DFT results

Hg5ZnSe5Te in Pmm2 was studied in PET-OMAD-S (machine-learned potential), where its volume of the conventional unit cell equals 343.5 Å³, its number of formula units Z equals 1 and its volume per atom equals 28.63 Å³.

Within r²SCAN+D3(BJ), monoclinic Zr2SSeTe2 in Pm is found to have a volume of the conventional unit cell of 165.6 Å³ and a number of formula units Z of 1.

Within vdW-DF3-opt2, tetragonal MgAu5Ag2 in I4/mmm is found to have a volume of the conventional unit cell (16 atoms) of 276.4 Å³.

trigonal TiAgAl2 in P3m1 was studied in MACE-MPA-0 (machine-learned potential), where its volume of the conventional unit cell equals 66.81 Å³, its number of atoms in the cell equals 4 and its volume per atom equals 16.70 Å³.

Ta2Mo4C3N3 in Cm was studied in r2SCAN meta-GGA, where its volume of the conventional unit cell (Z = 2) equals 250.6 Å³.

Within SevenNet-0 (machine-learned potential), rhombohedral Al5P2As2Sb in R3m is found to have a volume of the conventional unit cell (hexagonal axes) of 701.7 Å³ and a number of atoms in the cell of 30.

orthorhombic Sn3O2F2 in Fdd2 was studied in r²SCAN+rVV10, where its volume of the conventional unit cell (112 atoms) equals 2136 Å³.

orthorhombic ordered ZrSn0.5Si1.5 in C2221 was studied in r2SCAN meta-GGA, where its volume of the conventional unit cell equals 436.1 Å³, its number of atoms in the cell equals 24 and its volume per atom equals 18.17 Å³.

fluorite-type LaH2 in Fm-3m was studied in DFT (PBEsol), where its volume of the conventional unit cell equals 175.2 Å³, its number of formula units Z equals 4 and its volume per atom equals 14.60 Å³.

Within DFT (PBEsol), orthorhombic Mg3La2Cu in Pmm2 is found to have a volume of the conventional unit cell (6 atoms) of 149.9 Å³ and a volume per atom of 24.99 Å³.

orthorhombic PdCuSbSeS in Cmc21 was studied in r2SCAN meta-GGA, where its volume of the conventional unit cell (20 atoms) equals 403.8 Å³.

Within r²SCAN+rVV10, trigonal ScInSb2 in P3m1 is found to have a volume of the conventional unit cell of 2370 Å³ and a number of atoms in the cell of 80.

rhombohedral Mg2GaSbO6 in R3 was studied in r2SCAN meta-GGA, where its volume of the conventional unit cell (hexagonal axes) equals 315.9 Å³, its number of formula units Z equals 3 and its volume per atom equals 10.53 Å³.

Within PET-MAD-S 1.6 (machine-learned potential), monoclinic Be2Cd3SeS4 in Cm is found to have a volume of the conventional unit cell (Z = 2) of 417.5 Å³.

Within r²SCAN, at 300 K with vibrations, strontianite (SrCO3) is found to have a volume of the conventional unit cell (Z = 4) of 264.0 Å³ and a volume per atom of 13.20 Å³.

tetragonal BaMgPt2Si in I-4m2 was studied in SCAN, where its volume of the conventional unit cell equals 208.7 Å³ and its number of atoms in the cell equals 10.

Within PET-OMAD-S+D3(BJ) (machine-learned potential), orthorhombic KBiHf2O6 in Pmm2 is found to have a volume of the conventional unit cell (10 atoms) of 136.5 Å³ and a volume per atom of 13.65 Å³.

TaMoC2 in P4/mmm was studied in DFT (PBEsol), where its volume of the conventional unit cell (4 atoms) equals 42.33 Å³.

hexagonal ScAlO3 in P63/mmc was studied in MACE-MPA-0 (machine-learned potential), where its volume of the conventional unit cell equals 113.1 Å³ and its number of atoms in the cell equals 10.

tetragonal La3AuGa2 in P4/mmm was studied in r2SCAN meta-GGA, where its volume of the conventional unit cell equals 161.2 Å³ and its number of atoms in the cell equals 6.

Within r²SCAN+D3(BJ), monoclinic Ag2Au2AsP3O8 in Pm is found to have a volume of the conventional unit cell of 241.8 Å³ and a number of atoms in the cell of 16.

Within r2SCAN meta-GGA, monoclinic KNiSnO4 in C2 is found to have a volume of the conventional unit cell (28 atoms) of 403.2 Å³.

monoclinic Co3Mn7O16 in Pm was studied in r²SCAN+U, where its volume of the conventional unit cell (26 atoms) equals 266.8 Å³.

Within r2SCAN meta-GGA, monoclinic CuAu6Ga2 in C2/m is found to have a volume of the conventional unit cell of 300.1 Å³ and a number of formula units Z of 2.